a-Al₂₁.₃B₂₁.₃O₄₄.₂N₁₃.₂
functional: r²SCAN+rVV10
remark: a learned potential made the glass
mass density: 2.588 g/cm3
Young's modulus: 114.486 GPa
average coordination number of the cations: 3.715
average bond length d_avg: 1.652 Å
energy of formation: -2.415 eV atom⁻¹

CuNiSbS₄ (Imma, no. 74)
functional: r2SCAN
minimum Cu–S interatomic distance: 2.26 Å
minimum Ni–S interatomic distance: 2.42 Å
minimum Sb–S interatomic distance: 2.49 Å